DFT results

| Formula | Space group | Case | Functional | Remark | Result | expt. |
|---|---|---|---|---|---|---|
| Pd6AuBi | Fm-3m | - | r2SCAN | - | total magnetic moment per atom 0.00 μ_B/atom | - |
| In2O3 | C2/m | (001)-oriented surface, film thickness 6.6 Å | PBEsol | - | surface ionisation energy 6.70 eV | In2O3 (Ia-3): surface ionisation energy = 8.15 eV |
| K2NiF6 | Fm-3m | - | r2SCAN+rVV10 | - | mean atomic volume 13.9 Å³/atom | - |
| Cs3Mn5O12 | Pm | - | r2SCAN+U | the magnetic order is undecided | maximum local moment m_max 3.33 Bohr magnetons; μ_0M_s 0.00 T; energy gain of the FM state over the most stable alternative spin configuration -1.2 meV per magnetic atom | - |